Calculations on Cr_Ga in chalcopyrite GaSb0.5As0.5 with r2SCAN+rVV10 with HSE06 band edges yield an acceptor level (-1/0) above Ev of 0.56 eV and an acceptor level (-1/0) below Ec of 0.51 eV. Calculations on valence-band holes in Ag2In2GeSe6 [Cc, #9] with HSE06 with spin–orbit coupling yield a Seebeck coefficient at 900 K and a carrier concentration of 1e+18 cm⁻³ of 731 μV/K, a Seebeck coefficient at 900 K and a carrier concentration of 1e+19 cm⁻³ of 536 μV/K, a Seebeck coefficient at 900 K and a carrier concentration of 1e+20 cm⁻³ of 341 μV/K and a Seebeck coefficient at 900 K and a carrier concentration of 1e+21 cm⁻³ of 162 μV/K.